DFT results

Compound  Space group  Functional  Formation enthalpy [eV atom⁻¹]
Zr10Zn3Bi3  P-62m  r2SCAN  -0.3